DFT results

I6 Lu1 Sb1 (space group C2), freestanding sheet, thickness 1 layer by LDA (remark: doubtful: it includes the strain energy of another functional's geometry) → enthalpy of formation -1.15 eV atom⁻¹
Ca3 Mg1 S8 Y3 (space group R-3m) by r²SCAN → zz component of the Mg electric-field-gradient tensor in its principal axis system 0.01 ×10²¹ V/m²
Fr2MnV2O6Br2 (space group Cmm2) by r²SCAN+U → m*_DOS (electrons) 15 m0, effective density of states for electrons at T = 300 K 1.5e+21 cm^-3, energy difference from the first conduction band to the next with the same spin 0.00 eV, effective mass of holes 13 m0, density-of-states mass md* for holes 12 m0, effective valence band density of states (300 K) 1.1e+21 cm^-3
Cr1 Fe3 Sb4(10-10) surface (space group P-3m1), 10.2 Å slab by PBEsol+DMFT → largest local d moment surviving at long times in the paramagnet 3.624 μ_B, highest instantaneous on-site magnetic moment of the d electrons 3.823 μ_B
La1 Ni3 Pt2 (space group P6/mmm) by r²SCAN → N(EF) including spin-orbit coupling 0.64 per eV per atom, atomisation energy per atom including spin-orbit effects 5.14 eV atom⁻¹
Al9In3N2 (space group P-3m1), on the lattice of Sc9In3N2 by r²SCAN → DOS near EF (about ±0.4 eV) 0.342 states/eV per atom
Al1 C2 Na1 O6 (space group R-3) by G0W0 with the Bethe-Salpeter equation (from r²SCAN) (remark: estimated for the indirect exciton, with the direct one at 6.27 eV) → calculated optical bandgap at the G0W0/BSE level 5.70 eV
Ag1 Ca1 Co1 F6 (space group Cc) by r²SCAN+U → me* 25.00 m0
N3 V1 Zn2 (space group Cmc21) by r²SCAN → energy above the convex hull 0.0 meV/atom, atomisation energy per atom 4.26 eV atom⁻¹, ρ_calc 5.40 g/cc
V4Al41 (space group F-43m) by r²SCAN → interband ε2 at 3 eV 22, interband ε2 at 5 eV 5.7
Ga1 Ru1 Sr1 (space group P4/nmm) by r²SCAN → worst-axis ρ0λ 35.8 ×10⁻¹⁶ Ω m²
Ba1 Cu1 P2 Zn1 (space group C2/m) by r²SCAN → Bader volume averaged over Ba sites 27.9 Å^3, Bader volume averaged over Cu sites 13.3 Å^3, Bader volume averaged over Zn sites 14.5 Å^3, Bader volume averaged over P sites 26.6 Å^3
MnRhPt3 (space group Cmcm) by r²SCAN → worst-axis ρ0λ 19.8 ×10⁻¹⁶ Ω m²
MoAs (space group P-6m2) by r²SCAN → interband ε2 at 3 eV 16, interband ε2 at 5 eV 18
Cd1 Ge1 Sn2 Te5 Zn1 (space group R3m) by r²SCAN → volume per atom 31.6 A^3/atom
MnFe6Ge6 (space group P6/mmm) by r²SCAN → volume dependence of the magnetic moment, ∂ln m/∂ln V 0.94, bulk modulus under hydrostatic loading 124 GPa